Calculated properties

AgCrSnS4 (#74) by r²SCAN → average partial charge on silver by Bader partitioning 0.46 e, average partial charge on chromium by Bader partitioning 1.43 e, average partial charge on tin by Bader partitioning 1.68 e, average partial charge on sulfur by Bader partitioning -0.89 e
SrCaAgSi3 (Fmmm) by r²SCAN → average volume per atom 22.8 Å3/atom
ZnBr2 (#142), interstitial Cu (Cu(i)), optimal growth conditions for forming the defect by r²SCAN+rVV10 with HSE06 band edges → formation energy (charge +1, Fermi level at VBM) -1.10 eV, formation energy (charge 0, Fermi level at VBM) 2.67 eV, formation energy (charge -1, Fermi level at VBM) 5.99 eV
YSc3O6 (#206), O-site vacancy (VO) by r²SCAN with HSE06 band edges (remark: further charges may be stable) → zero-phonon line energy E_ZPL for capture of a hole by the defect with charge +1 3.22 eV, mean phonon energy ħω for hole capture at q = +1 53 meV
Sr5InAl5 (P-6m2) by r²SCAN → modulus of elasticity in shear 21.8 GPa, modulus of elasticity 54.5 GPa, Poisson ratio 0.25, volumetric mass density 3.55 g/cm^3, B 36.4 GPa, universal anisotropy index A^U 0.17
Mg5Rh6Te (#65) by r²SCAN → average volume per atom 15.0 Å3/atom
RbK2VF6 (#14) by r²SCAN+U shifted to the HSE06 gap → refractive index in the long-wavelength limit 1.43, optical permittivity ε_opt 2.04, optical constant n at 589 nm 1.44, optical birefringence (λ → ∞) 0.005, birefringence at 589 nm 0.006, Abbe's number 85
NiPd3Sb8 (#148) by r²SCAN → interband imaginary permittivity ε″ at 0.5 eV 38, interband imaginary permittivity ε″ at 0.75 eV 36, interband imaginary permittivity ε″ at 1 eV 43, interband imaginary permittivity ε″ at 1.25 eV 49, interband imaginary permittivity ε″ at 1.5 eV 42, interband imaginary permittivity ε″ at 2 eV 38
BaCaZnSe3 (#63) by r²SCAN+rVV10 (remark: without LO-TO splitting) → highest optical phonon frequency at Γ 250 1/cm
cubic BaZrO3 (#221), O self-interstitial (O(i)), optimal growth conditions for forming the defect by r²SCAN with HSE06 band edges (remark: further charges may be stable) → formation energy (charge 0, Fermi level at VBM) 2.08 eV, formation energy (charge -1, Fermi level at VBM) 4.73 eV, formation energy (charge -2, Fermi level at VBM) 7.15 eV
SrAuIn2Ge (#107) by PET-MAD-S 1.6 (machine-learned potential) → softest optical mode frequency at q = 0 (negative if unstable) 55.06 1/cm
MgSn2GeO4 (#107) by mBJ → calculated energy band gap 2.11 eV
TiMoRe (#63) by r²SCAN → density of electronic states at εF 0.42 per eV per atom
KTP-type KVO(PO4) by r²SCAN+U shifted to the HSE06 gap → n (E ∥ a, λ = 589 nm) 1.82, index of refraction for b-polarized light (589 nm) 1.81, refractive index at 589 nm for light polarized along c 1.91
MnPaPu2O8 (P-1) by r²SCAN → me* at 5° from b 5.1 m₀, effective mass mn* for electrons 12° away from [10−1] 23 m₀
In3AsSb2 (#8) by r²SCAN → mean density of states in a window of roughly ±0.2 eV centred on EF 0.380 states/eV per atom